crystal	space group	system	functional	result
PtSiSb	Pbca	evaluated at temperature T = 600 K	r²SCAN	frequency ω at which the normalized cumulative κL reaches 50% 58 cm^-1; frequency ω at which the normalized cumulative κL reaches 90% 102 cm^-1
Au2AgSn	Pmmn	-	r²SCAN	EFG Vzz (Ag) -0.60 ×10²¹ V/m²; EFG Vzz (Sn) -5.59 ×10²¹ V/m²; (Vxx − Vyy)/Vzz at the Sn site 0.47
KZnSb	P-6m2	-	r²SCAN+rVV10	bulk modulus 30 GPa
La2GeS	I4_1/amd	-	r²SCAN	magnetic moment 0.0 μB/atom
In4SbSe3(100) surface	I4/mmm	slab thickness = 8.8 Å	LDA	calculated band gap Eg 0.0 eV
Sc3In2	R-3m	-	r²SCAN	bare plasma frequency ωpl 3.27 eV; RMS Fermi velocity 3.28 ×10⁵ m/s; figure of merit ρ0λ 16.3 ×10⁻¹⁶ Ω m²; plasma frequency along the direction where it is lowest 2.99 eV; maximum plasma frequency 3.77 eV; ρλ along the most favorable axis 13.3 ×10⁻¹⁶ Ω m²
GaAlO3	R32	-	r²SCAN	VB1–VB2 splitting 0.04 eV
Cd5ZnS2Te4	P3m1	-	Stillinger-Weber (force field)	cell volume per atom 30 Å^3/atom